CuNb2S6 in C2/m | r2SCAN+rVV10 | mean Bader charge on copper atoms 0.57 e | mean Bader charge on niobium atoms 1.93 e | mean Bader charge on sulfur atoms -0.74 e
Zr4NiIr in I422 | r2SCAN meta-GGA | mean Bader charge on zirconium atoms 0.92 e | mean Bader charge on nickel atoms -1.36 e | mean Bader charge on iridium atoms -2.33 e
Ti6WRh5 in Cmmm | r2SCAN meta-GGA | mean Bader charge on titanium atoms 1.41 e | mean Bader charge on tungsten atoms -1.15 e | mean Bader charge on rhodium atoms -1.46 e
C30H48O2 in P-1 | r2SCAN+rVV10 | mean Bader charge on carbon atoms 0.07 e | mean Bader charge on hydrogen atoms 0.00 e | mean Bader charge on oxygen atoms -1.16 e
Y2Ag2Se3S in Cm | r2SCAN meta-GGA | mean Bader charge on silver atoms 0.29 e | mean Bader charge on yttrium atoms 2.00 e | mean Bader charge on selenium atoms -1.12 e | mean Bader charge on sulfur atoms -1.22 e
La6CoZn2 in P-62m | r2SCAN meta-GGA | mean Bader charge on lanthanum atoms 0.68 e | mean Bader charge on cobalt atoms -1.51 e | mean Bader charge on zinc atoms -1.28 e
Pb3ZrTi2O9 in Pmm2 | r2SCAN meta-GGA | mean Bader charge on lead atoms 1.42 e | mean Bader charge on zirconium atoms 2.63 e | mean Bader charge on titanium atoms 2.29 e | mean Bader charge on oxygen atoms -1.27 e
Ca3Pb(CO3)4 in R32 | r2SCAN meta-GGA | mean Bader charge on calcium atoms 1.67 e | mean Bader charge on lead atoms 1.53 e | mean Bader charge on carbon atoms 2.37 e | mean Bader charge on oxygen atoms -1.34 e
Co2MoAl in P4/mmm | r2SCAN meta-GGA | mean Bader charge on cobalt atoms -1.17 e | mean Bader charge on molybdenum atoms 0.46 e | mean Bader charge on aluminum atoms 1.88 e
BaSrSb4 in Pm | r2SCAN+rVV10 | mean Bader charge on barium atoms 1.26 e | mean Bader charge on strontium atoms 1.39 e | mean Bader charge on antimony atoms -0.66 e
W3CoB4 in Pmm2 | r2SCAN meta-GGA | mean Bader charge on tungsten atoms 0.85 e | mean Bader charge on cobalt atoms 0.25 e | mean Bader charge on boron atoms -0.70 e
TaFe4Co in F-43m | r2SCAN meta-GGA | mean Bader charge on tantalum atoms 1.13 e | mean Bader charge on iron atoms -0.26 e | mean Bader charge on cobalt atoms -0.09 e
C12H17NO5S in P-1 | r2SCAN+rVV10 | mean Bader charge on carbon atoms 0.21 e | mean Bader charge on hydrogen atoms 0.14 e | mean Bader charge on oxygen atoms -1.28 e | mean Bader charge on nitrogen atoms -1.14 e | mean Bader charge on sulfur atoms 2.63 e